DFT results

Formula	Symmetry	Theory	Result
ZnSn(BO3)2	R-3	r2SCAN meta-GGA	C$_V$ at 50 K 17 J/(mol K); C$_V$ at 100 K 56 J/(mol K); C$_V$ at 200 K 118 J/(mol K); C$_V$ at 298 K 156 J/(mol K); C$_V$ at 600 K 211 J/(mol K); C$_V$ at 1000 K 233 J/(mol K)
Ca$_2$Mg$_2$CuP$_3$	P6$_3$/mmc	r2SCAN meta-GGA	phonon entropy at 50 K 12.0 J/(mol K); phonon entropy at 100 K 55.2 J/(mol K); phonon entropy at 200 K 147.2 J/(mol K); phonon entropy at 298 K 215.2 J/(mol K); phonon entropy at 600 K 347.2 J/(mol K); phonon entropy at 1000 K 447.2 J/(mol K)